Calculated properties

AuCaBi [F-43m, no. 216] | PET-MAD-S 1.6 (machine-learned potential) | unit cell volume (12 atoms) 332.2 Å³
Ba2Mn2FeCoP4 [C222, no. 21] | hybrid DFT (HSE06) | volume of the unit cell 353.5 Å³ | number of formula units Z 2
TiNbCN [R-3m] | PET-OMAD-S (machine-learned potential) | cell volume V (hexagonal axes) 245.5 Å³ | number of formula units Z 6 | volume per atom 10.23 Å³
chalcopyrite CdGeP2 [I-42d] | MS2 | unit cell volume 355.4 Å³ | number of atoms in the cell 16
Ni3PdSi4 [I4mm, no. 107] | DFT-PBEsol | unit cell volume 192.7 Å³ | number of formula units Z 2
B2 ruthenium monoaluminide | DFT (r2SCAN) | unit cell volume (2 atoms) 26.53 Å³
LaMg2Zn2 [C2/m, no. 12] | BEEF-vdW | unit-cell volume 241.9 Å³ | number of formula units Z 2
TiNbC [Cmmm, no. 65] | DFT (r2SCAN) | unit cell volume 163.9 Å³ | number of atoms in the cell 12